First-principles data

AgScS<sub>2</sub> (space group No. 12) / r2SCAN meta-GGA / hydrostatic pressure coefficient of the energy gap: -65.2 meV/GPa / calculated hydrostatic deformation potential of the gap (dE_g/dlnV): 3.34 eV / calculated dE_g^dir/d ln V: 0.52 eV / B: 51.3 GPa